| formula | space group | method | result |
|---|---|---|---|
| tetragonal YTi4Rh5 | P4/mmm | r2SCAN | principal EFG component Vzz at the Y site -13.6 ×10²¹ V/m²; η of the EFG at Y 0.00 |
| orthorhombic PtBi2Te | Pnma | r2SCAN+rVV10 | principal EFG component Vzz at the Bi site 50.7 ×10²¹ V/m²; η of the EFG at Bi 0.19; magnitude of the Bi quadrupole coupling constant 517 MHz; highest-frequency Bi NQR line 85.9 MHz; η of the EFG at Te 0.98 |
| tetragonal Ho2MgGe2 | P4/mbm | r2SCAN | principal EFG component Vzz at the Mg site -0.37 ×10²¹ V/m²; η of the EFG at Mg 0.00; magnitude of the Mg quadrupole coupling constant 1.77 MHz; highest-frequency Mg NQR line 0.530 MHz; principal EFG component Vzz at the Ge site 9.72 ×10²¹ V/m²; η of the EFG at Ge 0.80 |
| tetragonal MgMnGaO4 | P4122 | r2SCAN+U | principal EFG component Vzz at the Mg site -0.33 ×10²¹ V/m²; η of the EFG at Mg 0.34; magnitude of the Mg quadrupole coupling constant 1.60 MHz; highest-frequency Mg NQR line 0.471 MHz; principal EFG component Vzz at the Mn site -4.16 ×10²¹ V/m²; η of the EFG at Mn 0.72 |
| monoclinic CrP2O7 | P21/c | r2SCAN+U | principal EFG component Vzz at the Cr site 8.70 ×10²¹ V/m²; η of the EFG at Cr 0.13; magnitude of the Cr quadrupole coupling constant 31.5 MHz; highest-frequency Cr NQR line 15.8 MHz |
| triclinic NiMn3Am4O12 | P-1 | r2SCAN+U | principal EFG component Vzz at the Ni site 2.29 ×10²¹ V/m²; η of the EFG at Ni 0.71; magnitude of the Ni quadrupole coupling constant 8.98 MHz; highest-frequency Ni NQR line 4.85 MHz |
| orthorhombic Ni6Rh5Cu | Cmmm | r2SCAN | principal EFG component Vzz at the Cu site 1.01 ×10²¹ V/m²; η of the EFG at Cu 0.97; magnitude of the Cu quadrupole coupling constant 5.39 MHz; highest-frequency Cu NQR line 3.09 MHz |
| LaMgNiAl | Cmc21 | r2SCAN | principal EFG component Vzz at the Al site 1.11 ×10²¹ V/m²; η of the EFG at Al 0.01; magnitude of the Al quadrupole coupling constant 3.92 MHz; highest-frequency Al NQR line 1.18 MHz |
| hexagonal Sc5InGa3 | P63/mcm | r2SCAN | principal EFG component Vzz at the In site -1.24 ×10²¹ V/m²; η of the EFG at In 0.00; magnitude of the In quadrupole coupling constant 23.1 MHz; highest-frequency In NQR line 3.85 MHz; principal EFG component Vzz at the Ga site -5.52 ×10²¹ V/m²; η of the EFG at Ga 0.01 |
| orthorhombic CdZnNi2F8 | Cmmm | r2SCAN+U | principal EFG component Vzz at the Ni site -2.21 ×10²¹ V/m²; η of the EFG at Ni 0.16; magnitude of the Ni quadrupole coupling constant 8.68 MHz; highest-frequency Ni NQR line 4.36 MHz |
| tetragonal CaAuBi2 | P4/nmm | r2SCAN+rVV10 | principal EFG component Vzz at the Ca site -0.36 ×10²¹ V/m²; η of the EFG at Ca 0.00; magnitude of the Ca quadrupole coupling constant 0.358 MHz; highest-frequency Ca NQR line 0.077 MHz |
| tetragonal NaAlGe | P4/nmm | r2SCAN | principal EFG component Vzz at the Na site -0.11 ×10²¹ V/m²; η of the EFG at Na 0.00; magnitude of the Na quadrupole coupling constant 0.279 MHz; highest-frequency Na NQR line 0.139 MHz; principal EFG component Vzz at the Al site -0.32 ×10²¹ V/m²; η of the EFG at Al 0.00 |
| orthorhombic HfFeP | Pnma | r2SCAN | principal EFG component Vzz at the Hf site -5.01 ×10²¹ V/m²; η of the EFG at Hf 0.48; magnitude of the Hf quadrupole coupling constant 409 MHz; highest-frequency Hf NQR line 85.5 MHz; principal EFG component Vzz at the Fe site -0.72 ×10²¹ V/m²; η of the EFG at Fe 0.05 |
| monoclinic YIrGa3 | P21/m | r2SCAN | principal EFG component Vzz at the Y site 5.76 ×10²¹ V/m²; η of the EFG at Y 0.05 |
| Sr2Eu2P2O | I4/mmm | r2SCAN+rVV10 | principal EFG component Vzz at the Sr site -4.22 ×10²¹ V/m²; η of the EFG at Sr 0.00; magnitude of the Sr quadrupole coupling constant 31.1 MHz; highest-frequency Sr NQR line 5.18 MHz; principal EFG component Vzz at the Eu site -27.9 ×10²¹ V/m²; η of the EFG at Eu 0.04 |
| monoclinic SrAl2Ge2O8 | C2/c | r2SCAN | principal EFG component Vzz at the Sr site -6.34 ×10²¹ V/m²; η of the EFG at Sr 0.10; magnitude of the Sr quadrupole coupling constant 46.8 MHz; highest-frequency Sr NQR line 7.79 MHz |
| tetragonal Rh4Zn2AlSn | P4/mmm | r2SCAN | principal EFG component Vzz at the Rh site -0.91 ×10²¹ V/m²; η of the EFG at Rh 0.58; principal EFG component Vzz at the Al site -0.08 ×10²¹ V/m²; η of the EFG at Al 0.00; magnitude of the Al quadrupole coupling constant 0.284 MHz; highest-frequency Al NQR line 0.085 MHz |
| CdZnTeSe | Cc | r2SCAN+rVV10 | principal EFG component Vzz at the Cd site 1.89 ×10²¹ V/m²; η of the EFG at Cd 0.36; principal EFG component Vzz at the Zn site -0.97 ×10²¹ V/m²; η of the EFG at Zn 0.32; magnitude of the Zn quadrupole coupling constant 2.86 MHz; highest-frequency Zn NQR line 0.841 MHz |
| monoclinic Li3V2F8 | P21/c | r2SCAN+U | principal EFG component Vzz at the V site -4.50 ×10²¹ V/m²; η of the EFG at V 0.83; magnitude of the V quadrupole coupling constant 5.65 MHz; highest-frequency V NQR line 1.12 MHz |
| monoclinic MgBi | C2/m | r2SCAN+rVV10 | principal EFG component Vzz at the Mg site -1.07 ×10²¹ V/m²; η of the EFG at Mg 0.55; magnitude of the Mg quadrupole coupling constant 5.13 MHz; highest-frequency Mg NQR line 1.46 MHz; principal EFG component Vzz at the Bi site -50.7 ×10²¹ V/m²; η of the EFG at Bi 0.98 |
| orthorhombic YMn6Ge6 | Immm | r2SCAN | principal EFG component Vzz at the Y site -2.10 ×10²¹ V/m²; η of the EFG at Y 0.41 |
| cubic Sc12Ni6Al | Im-3 | r2SCAN | principal EFG component Vzz at the Sc site -1.45 ×10²¹ V/m²; η of the EFG at Sc 0.89; magnitude of the Sc quadrupole coupling constant 7.71 MHz; highest-frequency Sc NQR line 1.51 MHz; principal EFG component Vzz at the Ni site -6.97 ×10²¹ V/m²; η of the EFG at Ni 0.80 |
| tetragonal Ti2MnAl | P4/mmm | r2SCAN | principal EFG component Vzz at the Ti site 0.39 ×10²¹ V/m²; η of the EFG at Ti 0.00; magnitude of the Ti quadrupole coupling constant 2.30 MHz; highest-frequency Ti NQR line 0.493 MHz; principal EFG component Vzz at the Mn site 1.94 ×10²¹ V/m²; η of the EFG at Mn 0.00 |
| La2Ag2Sn | P4/mbm | r2SCAN | principal EFG component Vzz at the Sn site -9.16 ×10²¹ V/m²; η of the EFG at Sn 0.00 |
| orthorhombic Pd4Ga | Fdd2 | r2SCAN | principal EFG component Vzz at the Ga site 2.65 ×10²¹ V/m²; η of the EFG at Ga 0.22; magnitude of the Ga quadrupole coupling constant 11.0 MHz; highest-frequency Ga NQR line 5.53 MHz |
| tetragonal Mg2Rh4AlSi | P4/mmm | r2SCAN | principal EFG component Vzz at the Rh site -0.65 ×10²¹ V/m²; η of the EFG at Rh 0.97; principal EFG component Vzz at the Al site -0.05 ×10²¹ V/m²; η of the EFG at Al 0.00; magnitude of the Al quadrupole coupling constant 0.189 MHz; highest-frequency Al NQR line 0.057 MHz |
| orthorhombic La3Mg2Zn9 | Immm | r2SCAN | principal EFG component Vzz at the Mg site -0.32 ×10²¹ V/m²; η of the EFG at Mg 0.45; magnitude of the Mg quadrupole coupling constant 1.52 MHz; highest-frequency Mg NQR line 0.439 MHz |
| tetragonal CoGa2Se4 | I-4 | r2SCAN | principal EFG component Vzz at the Co site 1.03 ×10²¹ V/m²; η of the EFG at Co 0.02; magnitude of the Co quadrupole coupling constant 10.4 MHz; highest-frequency Co NQR line 2.23 MHz; principal EFG component Vzz at the Se site -20.5 ×10²¹ V/m²; η of the EFG at Se 0.58 |
| orthorhombic LaPtZn3 | Cmcm | r2SCAN | principal EFG component Vzz at the La site 8.19 ×10²¹ V/m²; magnitude of the La quadrupole coupling constant 40.8 MHz; highest-frequency La NQR line 8.63 MHz |
| orthorhombic AgCuS | Cmcm | r2SCAN | principal EFG component Vzz at the Ag site -15.3 ×10²¹ V/m²; η of the EFG at Ag 0.19; principal EFG component Vzz at the Cu site 11.6 ×10²¹ V/m²; η of the EFG at Cu 0.09; magnitude of the Cu quadrupole coupling constant 61.5 MHz; highest-frequency Cu NQR line 30.8 MHz |
| monoclinic KNa4SnSb3 | P21/c | r2SCAN+rVV10 | principal EFG component Vzz at the K site 1.30 ×10²¹ V/m²; η of the EFG at K 0.23; magnitude of the K quadrupole coupling constant 1.89 MHz; highest-frequency K NQR line 0.953 MHz; principal EFG component Vzz at the Sn site -5.43 ×10²¹ V/m²; η of the EFG at Sn 0.87 |
| HgBHS | R3m | r2SCAN+rVV10 | principal EFG component Vzz at the B site -1.95 ×10²¹ V/m²; η of the EFG at B 0.00; magnitude of the B quadrupole coupling constant 1.91 MHz; highest-frequency B NQR line 0.955 MHz; principal EFG component Vzz at the H site 1.85 ×10²¹ V/m²; η of the EFG at H 0.00 |